DFT results

Compound; Space group; Method; Remark; Result
monoclinic Pd8TeSe2; No. 12; r2SCAN; -; "real part ε1 of the complex permittivity for 633 nm light -3.2; dielectric loss factor ε″ at 633 nm wavelength 17"
orthorhombic FeCo2Ge3; No. 65; r2SCAN; -; calculated Eg 0.00 eV
tetragonal YPO4(100)/tetragonal PtS(100) junction, coincidence cell 2; -; r2SCAN+rVV10; -; "ideal work of separation 0.559 J m⁻²; shortest film–substrate distance 2.36 Å; interface dipole potential -0.359 eV"
vertical CaI2/ZrNBr heterostructure of monolayers; -; r2SCAN+rVV10; -; "interlayer adhesion energy 9.91 meV/Å^2; interlayer distance d 3.71 Å; interface dipole energy 0.000197 eV"
orthorhombic Mg14ZnAlO16; No. 47; r2SCAN; -; "absolute value of the nuclear quadrupole coupling constant of aluminum 16.2 MHz; highest-frequency Al NQR line 4.65 MHz"
tetragonal ZrO2(001)/cubic PbTiO3(100) junction; -; r2SCAN+rVV10; -; "ideal work of separation 1.37 J m⁻²; shortest film–substrate distance 1.93 Å; interface dipole potential 0.814 eV"
GaAl(PO4)2; C2; r2SCAN; signs depend on the cell's orientation; "Pockels coefficient r52 0.15 pm/V; Pockels coefficient r22 0.01 pm/V"
orthorhombic ordered Hf0.75Zr0.25; No. 44; r2SCAN; -; "density of states at the Fermi level with spin-orbit coupling 0.67 per eV per atom; cohesive energy including spin-orbit coupling 5.91 eV per atom"